## monoclinic Sb3N5 in C2/c
DFT-HSE06 results
mean distance from the Sb site to its 4 nearest neighbours: 1.986 Å